First-principles data

## Bi2AgS3F (P2_1/m, #11)
r²SCAN results
bulk modulus (K): 37.8 GPa

## In5Sc4Ca (P4/mmm, #123)
r²SCAN results
bulk modulus (K): 61.1 GPa

## Ag2La4S (C2/m, #12)
r²SCAN results
bulk modulus (K): 49.1 GPa

## LaCuS2O8 (P-3m1, #164)
r²SCAN results
bulk modulus (K): 72.5 GPa